Ba3Al2Sn2 (Immm), (011) facet, terminated by a half layer of Ba over Ba and Sn by r²SCAN → direction-averaged surface stress (tensile positive) 0.5 N/m
Ba2ZnAs2 (Ibam), (110) facet, terminated by Ba over As by r²SCAN+rVV10 → direction-averaged surface stress (tensile positive) 0.2 N/m
SrAgGa (P-6m2), (11-22) surface, ending in half a plane of SrAgGa over SrAgGa by r²SCAN → direction-averaged surface stress (tensile positive) 0.4 N/m
rhodium (P63/mmc), (10-10) facet, terminated by Rh over 2 Rh by r²SCAN → direction-averaged surface stress (tensile positive) 2.6 N/m
gamma-TeO2 (P212121), (010) surface, ending in Te over O by r²SCAN → direction-averaged surface stress (tensile positive) 0.3 N/m
La6Sb5Te (C2/m), (131) facet, terminated by La6Sb5Te over La6Sb5Te by r²SCAN+rVV10 → direction-averaged surface stress (tensile positive) 0.9 N/m
Sc3RhC4 (C2/m), (110) facet, terminated by C over Sc, C and Rh by r²SCAN → direction-averaged surface stress (tensile positive) 1.1 N/m
orthorhombic ruthenium ditelluride, (101) facet, terminated by Te over Ru by r²SCAN → direction-averaged surface stress (tensile positive) -0.2 N/m
ScHfCoIr (F-43m), (110) facet, terminated by ScHfCoIr over ScHfCoIr by r²SCAN → direction-averaged surface stress (tensile positive) 2.6 N/m
KPdPS4 (P42/mnm), (001) facet, terminated by a half layer of K over S by r²SCAN+rVV10 → direction-averaged surface stress (tensile positive) -0.1 N/m
CaGa2Al2 (I4/mmm), (112) facet, terminated by Ga over CaAl2 by r²SCAN → direction-averaged surface stress (tensile positive) 1.8 N/m
Li2AuSn2 (I41/amd), (001) surface, ending in half a plane of Au over LiSn by r²SCAN → direction-averaged surface stress (tensile positive) 0.4 N/m
Remeika phase La3Ru4Sn13, (110) facet, terminated by a half layer of Ru2Sn over 3 Sn by r²SCAN → direction-averaged surface stress (tensile positive) -0.8 N/m
CeTeCl (Pnma), (001) facet, terminated by Cl over Ce by r²SCAN+rVV10 → direction-averaged surface stress (tensile positive) 1.6 N/m
Pd3Zn5 (Cmmm), (221) facet, terminated by PdZn over PdZn3 by r²SCAN → direction-averaged surface stress (tensile positive) 2.6 N/m
vanadium (Im-3m), (110) facet, terminated by V over V by r²SCAN → direction-averaged surface stress (tensile positive) 1.5 N/m
cubic zinc sulfide, (100) facet, terminated by a half layer of Zn over S by r²SCAN → direction-averaged surface stress (tensile positive) -0.4 N/m
PrV2Al20 (Fd-3m), (110) facet, terminated by 1.5 Al (out of 5 Al) over a half layer of VAl, 2 Al, 3.5 Al (out of 5 Al) and PrVAl5 by r²SCAN → direction-averaged surface stress (tensile positive) 1.8 N/m